First-principles data

r²SCAN+U run on CaMnTeO₆ (P312) finished: enthalpy of formation = -2.1 eV per atom
r²SCAN with HSE06's shift run on Al₀.₆₂Ca₀.₃₈O₁.₃₁ glass (remark: a learned potential made the glass) finished: calculated optical gap E_opt from Tauc extrapolation = 5.355 eV, refractive index at 633 nm = 1.692
r2SCAN meta-GGA run on TiSi₁₋ₓBₓ (x = 0.5) (Pnma), random solid solution finished: alloy mixing energy E_mix = 94.7 meV per atom, Ω (regular solution model) = 0.757 eV per shared site, ρ = 4.40 g/cm^3, V/V_Vegard − 1 = 1.0 %
r²SCAN shifted to the HSE06 gap run on Sr₄GeSi (R-3m) finished: calculated absorption onset energy minus bandgap = 0.01 eV, absorption threshold for vertical transitions at α = 10 μm⁻¹ = 2.08 eV, direct-transition absorption coefficient α(589 nm) = 12 per μm, theoretical maximum power conversion efficiency of a 0.5 μm thick solar cell from direct absorption = 24.8 %
PET-OMat-S (machine-learned potential) run on TiWCo3 (Cc) finished: arithmetic mean of the Voigt and Reuss shear moduli = 60.12 GPa, Hill-averaged Young's modulus = 165.1 GPa, Poisson's ratio from the Hill-averaged bulk and shear moduli = 0.373, polycrystalline longitudinal sound velocity = 5.269 km/s, aggregate shear-wave velocity VS = 2.371 km/s, Debye temperature ΘD from the average sound velocity = 341.4 K
r²SCAN+rVV10 run on molybdenum(IV) selenide (P-6m2) (remark: has imaginary modes) finished: most imaginary phonon frequency = -10 cm-1, maximum phonon frequency = 355 cm-1
r2SCAN meta-GGA run on ScTi2Tc4 (R-3m), (11-20) surface finished: WF = 4.3 eV
r2SCAN meta-GGA run on Ti₅PtSb₃ (P6₃/mcm) finished: lightness (L*) = 75, CIE a* = 0.00, CIELAB yellow-blue coordinate b* = 6, CIE 1976 a,b chroma = 6
HSE06 hybrid DFT run on C20H10Cl2N2O2 (P-1) finished: calculated bandgap energy = 2.0 eV
r2SCAN meta-GGA run on MgBe₂Se₃ (Cc) finished: rms vibrational amplitude of Se in the a direction at 298 K = 0.088 Å, √⟨u_b²⟩ of Se at 298 K = 0.087 Å, √⟨u_c²⟩ of Se at 298 K = 0.090 Å
r²SCAN + SOC run on Cu₃TaSe₃S (R3m), conduction electrons finished: Seebeck coefficient at 300 K and a carrier concentration of 1e+18 cm⁻³ = -632 μV K⁻¹, Seebeck coefficient at 300 K and a carrier concentration of 1e+19 cm⁻³ = -434 μV K⁻¹, Seebeck coefficient at 300 K and a carrier concentration of 1e+20 cm⁻³ = -240 μV K⁻¹, Seebeck coefficient at 300 K and a carrier concentration of 1e+21 cm⁻³ = -78 μV K⁻¹
r²SCAN with HSE06 band edges run on olivine-type calcium thiosilicate, native silicon interstitial, in the growth that favours it most finished: formation energy in the +4 charge state with the Fermi level at the valence band maximum = -2.32 eV, formation energy in the +3 charge state with the Fermi level at the valence band maximum = -1.11 eV, formation energy in the +2 charge state with the Fermi level at the valence band maximum = -0.76 eV, formation energy in the +1 charge state with the Fermi level at the valence band maximum = 1.23 eV, formation energy in the 0 charge state with the Fermi level at the valence band maximum = 3.21 eV, formation energy in the -1 charge state with the Fermi level at the valence band maximum = 6.06 eV